{"formula": "Cu4AgBe3", "sg": "P4/mmm", "case": "spin-orbit: if heavy", "xc": "isotropic Eliashberg theory in r²SCAN", "r2SCAN superconducting transition temperature from isotropic Eliashberg theory including any spin-orbit correction [K]": 0.0}
{"formula": "TiFe8Ru2Si9", "sg": "R-3m", "case": "spin-orbit: if heavy", "xc": "isotropic Eliashberg theory in r²SCAN", "r2SCAN superconducting transition temperature from isotropic Eliashberg theory including any spin-orbit correction [K]": 0.0}